Simulation summary

r2SCAN with spin–orbit coupling gives orthorhombic Cu2CdSnTe2S2 [Fmm2] (remark: The undoped crystal's own electrons and holes change the coefficient by 10 μV/K or more up to 10¹⁹ per cm³ at 300 K, up to 10²⁰ at 600 K and up to 10²⁰ at 900 K, and the second set's often at heavier doping and lower temperature too. Those values, of which some even have their sign reversed, hang on the gap, and on giving electrons and holes the same relaxation time. r2SCAN usually makes a gap too narrow. HSE06 gives these bands a gap of 0.53 eV) an undoped c-axis Seebeck coefficient at 300 K of -136 μV K⁻¹, an undoped c-axis Seebeck coefficient at 600 K of -107 μV K⁻¹ and an undoped c-axis Seebeck coefficient at 900 K of -99 μV K⁻¹.

r2SCAN with spin–orbit coupling gives monoclinic Hf2Se3S3 [Pm] (remark: The undoped crystal's own electrons and holes change the coefficient by 10 μV/K or more up to 10¹⁸ per cm³ at 600 K and up to 10¹⁹ at 900 K, and the second set's often at heavier doping and lower temperature too. Those values hang on the gap, and on giving electrons and holes the same relaxation time. r2SCAN usually makes a gap too narrow. HSE06 gives these bands a gap of 1.21 eV) a S_undoped(600 K) of -93 μV K⁻¹ and a S_undoped(900 K) of -115 μV K⁻¹.

HSE06 with spin–orbit coupling predicts that YAgMgTe3 [P21/m] has an undoped thermopower at 600 K with ∇T along the direction of best electrical conduction of -663 μV K⁻¹, an undoped thermopower at 900 K with ∇T along the direction of best electrical conduction of -484 μV K⁻¹, a zero-doping Seebeck coefficient at 600 K in the second most conductive principal direction of -22 μV K⁻¹, a zero-doping Seebeck coefficient at 900 K in the second most conductive principal direction of -123 μV K⁻¹, an intrinsic Seebeck coefficient along the least conductive principal axis at 600 K of 386 μV K⁻¹ and an intrinsic Seebeck coefficient along the least conductive principal axis at 900 K of 303 μV K⁻¹.

HSE06 gives ErCuPb [P63mc] a thermopower S (undoped, a direction, 300 K) of -10 μV K⁻¹, a thermopower S (undoped, a direction, 600 K) of -20 μV K⁻¹, a thermopower S (undoped, a direction, 900 K) of -27 μV K⁻¹, an undoped c-axis Seebeck coefficient at 300 K of -9 μV K⁻¹, an undoped c-axis Seebeck coefficient at 600 K of -18 μV K⁻¹ and an undoped c-axis Seebeck coefficient at 900 K of -24 μV K⁻¹.

HSE06 with spin–orbit coupling predicts that monoclinic Cu2ZnIn2S5 [Cm] has a S_undoped(600 K) of -598 μV K⁻¹ and a S_undoped(900 K) of -418 μV K⁻¹.

r2SCAN with spin–orbit coupling gives rhombohedral Zn2TeSe [R3m] (remark: The undoped crystal's own electrons and holes change the coefficient by 10 μV/K or more up to 10¹⁸ per cm³ at 900 K, and the second set's often at heavier doping and lower temperature too. Those values hang on the gap, and on giving electrons and holes the same relaxation time. r2SCAN usually makes a gap too narrow. HSE06 gives these bands a gap of 1.26 eV) a S_undoped(600 K) of -311 μV K⁻¹ and a S_undoped(900 K) of -235 μV K⁻¹.

r2SCAN with spin–orbit coupling predicts that monoclinic AgPtF5 [C2/c] (remark: The undoped crystal's own electrons and holes change the coefficient by 10 μV/K or more up to 10²⁰ per cm³ at 600 K and up to 10²¹ at 900 K, and the second set's often at heavier doping and lower temperature too. Those values, of which some even have their sign reversed, hang on the gap, and on giving electrons and holes the same relaxation time. r2SCAN usually makes a gap too narrow. HSE06 gives these bands a gap of 1.82 eV; The holes are so heavy that they may hop rather than move in bands, which the calculation assumes) has an intrinsic Seebeck coefficient along the least conductive principal axis at 300 K of 495 μV K⁻¹, an intrinsic Seebeck coefficient along the least conductive principal axis at 600 K of 286 μV K⁻¹ and an intrinsic Seebeck coefficient along the least conductive principal axis at 900 K of 198 μV K⁻¹.

r2SCAN with spin–orbit coupling predicts that Ag6CrSiO8 [I41/amd] (remark: The undoped crystal's own electrons and holes change the coefficient by 10 μV/K or more up to 10²⁰ per cm³ at 300 K, up to 10²⁰ at 600 K and up to 10²¹ at 900 K, and the second set's often at heavier doping and lower temperature too. Those values, of which some even have their sign reversed, hang on the gap, and on giving electrons and holes the same relaxation time. r2SCAN can close a real gap. HSE06 gives these bands a gap of 0.68 eV) has a thermopower S (undoped, a direction, 300 K) of -31 μV K⁻¹, a thermopower S (undoped, a direction, 600 K) of -51 μV K⁻¹, a thermopower S (undoped, a direction, 900 K) of -73 μV K⁻¹, an undoped c-axis Seebeck coefficient at 300 K of -24 μV K⁻¹, an undoped c-axis Seebeck coefficient at 600 K of -33 μV K⁻¹ and an undoped c-axis Seebeck coefficient at 900 K of -52 μV K⁻¹.

r2SCAN with spin–orbit coupling gives hexagonal TlScS2 [P63/mmc] (remark: The undoped crystal's own electrons and holes change the coefficient by 10 μV/K or more up to 10¹⁸ per cm³ at 900 K, and the second set's often at heavier doping and lower temperature too. Those values hang on the gap, and on giving electrons and holes the same relaxation time. r2SCAN usually makes a gap too narrow. HSE06 gives these bands a gap of 1.27 eV) a thermopower S (undoped, a direction, 600 K) of 64 μV K⁻¹, a thermopower S (undoped, a direction, 900 K) of 27 μV K⁻¹, an undoped c-axis Seebeck coefficient at 600 K of 824 μV K⁻¹ and an undoped c-axis Seebeck coefficient at 900 K of 577 μV K⁻¹.

r2SCAN with spin–orbit coupling predicts that monoclinic Ca2Zn2As3 [C2/m] (remark: The undoped crystal's own electrons and holes change the coefficient by 10 μV/K or more up to 10¹⁸ per cm³ at 600 K and up to 10¹⁹ at 900 K, and the second set's often at heavier doping and lower temperature too. Those values hang on the gap, and on giving electrons and holes the same relaxation time. r2SCAN usually makes a gap too narrow. HSE06 gives these bands a gap of 0.80 eV) has a S_undoped(300 K) of -71 μV K⁻¹, a S_undoped(600 K) of 19 μV K⁻¹ and a S_undoped(900 K) of 59 μV K⁻¹.

r2SCAN with spin–orbit coupling predicts that tetragonal Tl2CdSnTe4 [I-42m] (remark: The undoped crystal's own electrons and holes change the coefficient by 10 μV/K or more up to 10¹⁸ per cm³ at 600 K and up to 10¹⁹ at 900 K, and the second set's often at heavier doping and lower temperature too. Those values, of which some even have their sign reversed, hang on the gap, and on giving electrons and holes the same relaxation time. r2SCAN usually makes a gap too narrow. HSE06 gives these bands a gap of 0.68 eV) has a S_undoped(300 K) of -340 μV K⁻¹, a S_undoped(600 K) of -187 μV K⁻¹ and a S_undoped(900 K) of -137 μV K⁻¹.

HSE06 with spin–orbit coupling gives orthorhombic GeSe2 [Ibam] a thermopower S (undoped, a direction, 900 K) of -334 μV K⁻¹, a thermopower S (undoped, b direction, 900 K) of -581 μV K⁻¹ and an undoped c-axis Seebeck coefficient at 900 K of -517 μV K⁻¹.